With HSE06+SOC, we obtain for electrons in Ba2SiSe3S (space group P21/m) a maximum S²σ/τ at 300 K of 6.9 ×10¹⁰ W/(m K² s), a maximum S²σ/τ at 600 K of 19 ×10¹⁰ W/(m K² s) and a maximum S²σ/τ at 900 K of 32 ×10¹⁰ W/(m K² s).
With r²SCAN, we obtain for BaIrO₃ (space group P6₃mc) an EFG tensor eigenvalue Vzz for Ba of 8.78 ×10²¹ V/m², a barium electric field gradient (EFG) asymmetry parameter of 0.00, a magnitude of the Ba quadrupole coupling constant of 50.1 MHz, a frequency of the uppermost Ba NQR line of 25.0 MHz, an EFG tensor eigenvalue Vzz for O of -10.4 ×10²¹ V/m² and an oxygen electric field gradient (EFG) asymmetry parameter of 0.08.
Calculations on the (110) TaPd₂Cu surface (space group P4/mmm) (film thickness 6.0 Å) with DFT-LDA yield a calculated bandgap of 0.00 eV.
Calculations on Sc₃Pd₁₂Al (space group P4/mmm) with r²SCAN yield a bulk elastic modulus of 164 GPa.
With r²SCAN+rVV10, we obtain for Cu₃ZrTe₄ (space group P4̄3m) an orbital-resolved DOS at EF for Cu 3d (eV⁻¹ per Cu atom) of 0.51, an orbital-resolved DOS at EF for Zr 4d (eV⁻¹ per Zr atom) of 0.73, an orbital-resolved DOS at EF for Te 5s (eV⁻¹ per Te atom) of 0.007 and an orbital-resolved DOS at EF for Te 5p (eV⁻¹ per Te atom) of 0.85.
Calculations on CuSeO₄·H₂O (space group P1̄) (evaluated at temperature T = 300 K) with r²SCAN yield a median free path ℓ of the phonons that carry heat of 17 nm, a median group velocity vg of the heat carriers of 2.4 km/s and a thermal-conductivity-weighted median phonon lifetime of 6.3 ps.
With r²SCAN, we obtain for Ti₃S (space group P4₂/n) a bulk elastic modulus of 149 GPa.
With r²SCAN+rVV10, we obtain for CoSi(110) on top of BP(110) (remark: this method failed a lab check: work of separation) a separation work of 2.43 J m⁻².
Calculations on Cd substituting for Sb (site 3 of 3) in a sheet of ScSb3Se4Te2 (1 in 6) with DFT-LDA (remark: doubtful) yield a total spin moment per cell of 0.001 Bohr magnetons and a maximum spin magnetic moment on a single atom of 0.000 Bohr magnetons.
With HSE06+SOC, we obtain for In0.75Ga0.25As/In0.25Al0.75As0.875P0.125 on InP(110) a ΔEc (In₀.₂₅Al₀.₇₅As₀.₈₇₅P₀.₁₂₅ relative to In₀.₇₅Ga₀.₂₅As) of 0.828 eV, a ΔEv (In₀.₇₅Ga₀.₂₅As relative to In₀.₂₅Al₀.₇₅As₀.₈₇₅P₀.₁₂₅) of 0.427 eV, a calculated band gap of In₀.₇₅Ga₀.₂₅As of 0.473 eV and a calculated band gap of In₀.₂₅Al₀.₇₅As₀.₈₇₅P₀.₁₂₅ of 1.73 eV.
With HSE, we obtain for VNbC (space group R3m) a frequency of the lowest Γ-point optical mode (negative values denote imaginary frequencies) of 215.9 cm-1.
With r²SCAN+rVV10 shifted to the HSE06 gap, we obtain for Hg₃SnO₂F₆ (space group P3̄m1) an optical absorption edge at 1 μm⁻¹ (direct transitions only) of 3.61 eV, a calculated absorption onset relative to the band gap of 0.22 eV, an optical absorption edge at 10 μm⁻¹ (direct transitions only) of 5.66 eV, an α_dir(589 nm) of 0.00 per μm and an ideal solar cell efficiency for a 0.5 μm thick absorber with direct absorption only of 0.8 %.
Calculations on C₁₁H₉F₃N₄O₂ (space group P1̄) with r²SCAN+rVV10 yield an electron occupation of the 2p subshell per carbon atom of 2.6, a carbon 2p band centre (filled states only, valence band top at zero) of -5.54 eV, an electron occupation of the 1s subshell per hydrogen atom of 0.6, a hydrogen 1s band centre (filled states only, valence band top at zero) of -6.30 eV, an electron occupation of the 2p subshell per oxygen atom of 4.4 and an oxygen 2p band centre (filled states only, valence band top at zero) of -4.11 eV.
Calculations on Y₂Ga₂Al (space group Immm) with r²SCAN yield a width of the hyperbolic region of 0.00 eV and a mean interband ε″ (800–2500 nm) of 24.
Calculations on LaAu12Al6 (space group R-3m) with r²SCAN yield an imaginary part of the interband dielectric function at 3 eV of 8.0 and an imaginary part of the interband dielectric function at 5 eV of 4.6.
Calculations on ZrNbFe₂ (space group P4/mmm) with HSE (remark: doubtful) yield an atomic volume of 16.9 Å³ per atom.
With GGA-PBEsol, we obtain for Cs₃RbAu₂Sb₂ (space group Pm) a frequency of the lowest Γ-point optical mode (negative values denote imaginary frequencies) of 26.43 cm-1.
With HSE, we obtain for Cuᵢ in non-crystalline O-Sc (40 at.% Sc, balance O) (arithmetic mean over sites) (remark: this method missed its lab check; a learned potential made the glass; often inside a band) a +2 → +3 charge transition level above the valence band top, atoms fixed in the relaxed structure of charge state +2 of -0.36 eV and an E_CBM − ε_vert(+2→+3) of 5.88 eV.
Calculations on Eu2NiRhIn4 (space group Amm2) with r²SCAN yield an orbital-resolved DOS at EF for Eu 5d (eV⁻¹ per Eu atom) of 0.40, an orbital-resolved DOS at EF for Eu 4f (eV⁻¹ per Eu atom) of 1.00, an orbital-resolved DOS at EF for Ni 3d (eV⁻¹ per Ni atom) of 0.42, an orbital-resolved DOS at EF for Rh 4d (eV⁻¹ per Rh atom) of 0.50, an orbital-resolved DOS at EF for In 5s (eV⁻¹ per In atom) of 0.050 and an orbital-resolved DOS at EF for In 5p (eV⁻¹ per In atom) of 0.39.
With GGA-PBEsol, we obtain for BaCaAgAu₂ (space group I4̄m2) a frequency of the lowest Γ-point optical mode (negative values denote imaginary frequencies) of 50.96 cm-1, a basal-plane ρe-ph at 300 K of 22.98 μΩ·cm, a phonon contribution to the c-axis resistivity at 300 K of 12.92 μΩ·cm, an electron-phonon interaction constant lambda of 0.261 and an electron mean free path at 300 K of 11.82 nm.
With r²SCAN, we obtain for K₂Mg(CO₃)₂ (space group R3̄m) (evaluated at temperature T = 300 K) a median group velocity vg of the heat carriers of 3.0 km/s.
Calculations on Ca3BiO3Cl3 (space group Pnma) with r²SCAN yield a hole effective mass along c of 6.7 m0, an effective hole mass parallel to b of 7.2 m0 and a hole effective mass along a of 8.4 m0.
With AMSET without the carriers' screening of phonons (r²SCAN's bands fitted to HSE06's, with spin-orbit coupling), we obtain for MoTeSe (space group P3̄m1) (temperature: 900, bands: hse06, carriers: electrons, doping: 19) a S (AMSET, ne = 10¹⁹ cm⁻³, T = 900 K) of -528 μV K⁻¹, a maximum n-type power factor at 900 K (AMSET) of 98.7 μW/(cm K²), a peak n-type thermoelectric power factor S²σ at 900 K along the most favorable axis, from AMSET of 123.8 μW/(cm K²), an AMSET n-type PF_best/PF_worst at 900 K and the optimal doping for the best axis of 2.5 and a peak n-type ZT at 900 K with an assumed lattice thermal conductivity of 3.54.
With r²SCAN, we obtain for CeTh2O6 (space group P-3m1) an electron occupation of the 5f subshell per thorium atom of 0.6, a thorium 5f band centre (filled states only, valence band top at zero) of -1.26 eV, an electron occupation of the 2p subshell per oxygen atom of 4.7 and an oxygen 2p band centre (filled states only, valence band top at zero) of -1.59 eV.
Calculations on Na₃Y₃PtO₈ (space group R3̄m) with r²SCAN shifted to the HSE06 gap yield an optical absorption edge at 1 μm⁻¹ (direct transitions only) of 4.13 eV, a calculated absorption onset relative to the band gap of 0.57 eV, an optical absorption edge at 10 μm⁻¹ (direct transitions only) of 5.21 eV, an α_dir(589 nm) of 0.00 per μm and an ideal solar cell efficiency for a 0.5 μm thick absorber with direct absorption only of 0.0 %.
With HSE, we obtain for Rb₂K₂BeAsP (space group R3m) (ε_[112̄0] = -3%, uniaxial) a calculated bandgap of 1.49 eV.
Calculations on CaZn₂Si₂O₇·H₂O (space group Aea2) with r²SCAN yield a maximum polar-mode LO frequency ωLO of 3498 cm-1.
Calculations on LaCoGa₂ (space group Cmmm) with r²SCAN yield a magnitude of the Co quadrupole coupling constant of 59.3 MHz and a frequency of the uppermost Co NQR line of 12.4 MHz.
With rVV10, we obtain for Fe₂CrCSn (space group P4/mmm) (ε_biax = +1% in the (001) plane) a calculated bandgap of 0.00 eV.
With HSE, we obtain for C₁₆H₈Br₂O₄ (space group C2/c) a calculated bandgap of 4.35 eV.
With r²SCAN, we obtain for LiZnPO₄ (space group R3) a B/G of 2.71, a longitudinal sound velocity of 6.16 km/s, a transverse sound velocity of 3.07 km/s, an average acoustic velocity of 3.44 km/s, a Debye temperature TD of 452 K and a minimum lattice thermal conductivity κ_min of 1.3 W m-1 K-1.
Calculations on positive charge carriers (holes) in chalcopyrite-ordered Ga₂SbAs with HSE06+SOC yield a 600 K Seebeck coefficient when doped to 1e+18 carriers per cubic centimeter of 514 μV K⁻¹, a 600 K Seebeck coefficient when doped to 1e+19 carriers per cubic centimeter of 319 μV K⁻¹, a 600 K Seebeck coefficient when doped to 1e+20 carriers per cubic centimeter of 151 μV K⁻¹ and a 600 K Seebeck coefficient when doped to 1e+21 carriers per cubic centimeter of 58 μV K⁻¹.